DFT results

Formula, Case, Theory, Remark, ΔΦBn (doped − undoped) [eV]
interstitial O at the type-A CoSi2(111)/Si(111) interface, 1.95×10¹⁴ cm⁻², r2SCAN, a lone dopant may differ; an idealized interface; this method failed its lab check, -0.09
"NiSi(100)/Si(111), F interstitial at the interface", 1.3×10¹⁴ cm⁻², r2SCAN, another sort of site lies lower; an idealized interface; this method failed its lab check, 0.08
Pd(001) contact on GaN(0001) with N replaced by Te at the interface, 1.42×10¹⁴ cm⁻², r2SCAN, an idealized interface; this method failed its lab check on Si and Ge, -0.24
Cl as an interstitial at the interface of NiGe(101) on Ge(111), 1.79×10¹⁴ per cm², HSE06, another sort of site lies lower; a coarse k-mesh; a lone dopant may differ; an idealized interface; the same calculation in r2SCAN failed its lab check, 0.15
yttrium substitution for cobalt at the seven-fold CoSi2(001)/Si(001) interface, 1.69×10¹⁴ cm⁻², HSE06, another sort of site lies lower; a lone dopant may differ; an idealized interface; the same calculation in r2SCAN failed its lab check, -0.42
N-site Te at the interface of TiN(111) with GaN(10-10), 3.03×10¹⁴ cm⁻², r2SCAN, includes band bending; a lone dopant may differ; an idealized interface; this method failed its lab check on Si and Ge, -0.40
Cl_i at the NiSi0.5Ge0.5(10-1)/Si0.5Ge0.5(111) interface, 0.94×10¹⁴ cm⁻², r2SCAN, the Fermi level reaches a band edge; an idealized interface; this method failed its lab check, 0.11
Pt(311) contact on GaN(10-10) with Ga replaced by Si at the interface, 2.02×10¹⁴ cm⁻², r2SCAN, a lone dopant may differ; an idealized interface; this method failed its lab check on Si and Ge, -0.62
C49-TiSi2(021)/Si(110):H_i (interface site), 0.6×10¹⁴ cm⁻², r2SCAN, an idealized interface; this method failed its lab check, -0.04